compound	space group	functional	remark	total spin moment [μB per formula unit]
orthorhombic NiTi₂O₅	Cmcm, #63	r²SCAN+U	-	0.00
monoclinic PtPd₂Ni₆	C2/m, #12	DFT (PBEsol)	another spin order may be lower	5.17
MnFeCoNi5	Amm2	HSE06 hybrid DFT	another spin order may be lower	12.73
ThFe4Al8	I4/mmm	DFT (PBEsol)	other calculations of this phase find no net moment	5.03
hexagonal CoNi₅	P6̄m2, #187	revTPSS	-	5.01
orthorhombic Li₂CO₃	Imm2, #44	r²SCAN+rVV10	-	0.00
orthorhombic Pd₃Ni₅	Cmmm, #65	DFT (PBEsol)	another spin order may be lower	4.42
MnS2	P-3m1	rev-vdW-DF2+SOC	other calculations of this phase find no net moment	2.81
monoclinic TaCr₅N₆	Cm, #8	DFT (PBE)	another spin order may be lower	1.47
cubic BaNi₃P₃	Pm3̄n, #223	r2SCAN meta-GGA	-	0.00
Cs6AuPb8	R-3	r2SCAN meta-GGA	-	0.00
Ba2YFeO6	Fm-3m	r²SCAN+U	-	0.00